Calculated properties

Calculations on PdAgC2 in P63/mmc with MACE-MPA-0 (machine-learned potential) (remark: doubtful: it relaxed to a cell whose proportions differ from the given one's by over 8%) yield a volume of the unit cell (Z = 2) of 109.5 Å³.

With PBEsol, we obtain for AgMnTe4Ti in Imma, #74 a volume of the unit cell (28 atoms) of 741.2 Å³.

Calculations on LaCuAs in Cmcm with PET-OMat-S (machine-learned potential) yield a volume of the unit cell of 259.3 Å³ and a number of formula units Z of 4.

Calculations on H6LiNaO6Pt in P3, #143 with HSE06+D3 yield a volume of the unit cell of 120.5 Å³, a number of formula units Z of 1 and a volume per atom of 8.036 Å³.

With PBEsol, we obtain for Ge2Ru4Si2TiZr2 in Immm, #71 a volume of the unit cell (22 atoms) of 340.6 Å³ and a volume per atom of 15.48 Å³.

Calculations on Ni2AgPb in I4/mmm with r²SCAN yield a volume of the unit cell (8 atoms) of 121.4 Å³.

Calculations on FePd in Pm-3m, #221 with r²SCAN (remark: not the ground state) yield a volume of the unit cell of 28.09 Å³, a number of atoms in the cell of 2 and a volume per atom of 14.05 Å³.

With r²SCAN, we obtain for Au3GeLa4 in Pmm2, #25 a volume of the unit cell (8 atoms) of 222.6 Å³.

With optB86b-vdW, we obtain for AsAuGe in R3m, #160 a volume of the unit cell (hexagonal axes) of 219.3 Å³ and a number of atoms in the cell of 9.

Calculations on Bi2CaO4 in C2/m, #12 with MACE-MPA-0 (machine-learned potential) yield a volume of the unit cell of 254.1 Å³ and a number of atoms in the cell of 14.

With MACE-MPA-0 (machine-learned potential), we obtain for NbO4Ti in Pca21, #29 a volume of the unit cell of 286.3 Å³, a number of atoms in the cell of 24 and a volume per atom of 11.93 Å³.

Calculations on Ti2PtSi2 in P4/mbm with PET-MAD-S 1.6 (machine-learned potential) yield a volume of the unit cell (Z = 2) of 147.8 Å³.

With PET-OMAD-S (machine-learned potential), we obtain for rock salt lithium bromide in Fm-3m, #225 a volume of the unit cell of 158.4 Å³, a number of atoms in the cell of 8 and a volume per atom of 19.80 Å³.

Calculations on Cd4SeTe3 in P-43m, #215 with SevenNet-l3i5 (machine-learned potential) yield a volume of the unit cell of 278.3 Å³, a number of atoms in the cell of 8 and a volume per atom of 34.79 Å³.

With rev-vdW-DF2, we obtain for orthorhombic silicon phosphide a volume of the unit cell (48 atoms) of 982.1 Å³ and a volume per atom of 20.46 Å³.

With r2SCAN+SOC, we obtain for Bi2Pd in Fm-3m, #225 a volume of the unit cell (12 atoms) of 318.3 Å³.

Calculations on Fe2P-type GePd2 with PET-OMat-S (machine-learned potential) yield a volume of the unit cell (9 atoms) of 138.6 Å³.

With vdW-DF3-opt2, we obtain for Ca2Pb3Bi2O2 in P-4m2 a volume of the unit cell (9 atoms) of 234.3 Å³.

With r²SCAN, we obtain for Y4Bi3PS4 in I-42m a volume of the unit cell of 574.9 Å³, a number of formula units Z of 2 and a volume per atom of 23.96 Å³.

With PBE, we obtain for CSeTi2 in P63/mmc, #194 a volume of the unit cell of 107.9 Å³ and a number of formula units Z of 2.

Calculations on CCl3F3Si in C2/m, #12 with BEEF-vdW yield a volume of the unit cell (Z = 4) of 705.9 Å³ and a volume per atom of 22.06 Å³.

With r²SCAN, we obtain for GeO8Si2Sn in P1, #1 a volume of the unit cell (12 atoms) of 200.2 Å³.

Calculations on GdO6Rb3Sc2 in P63/mcm, #193 with r²SCAN yield a volume of the unit cell (24 atoms) of 374.4 Å³.

Calculations on AgTi4 in I4/mmm, #139 with SevenNet-l3i5 (machine-learned potential) yield a volume of the unit cell (Z = 2) of 173.6 Å³.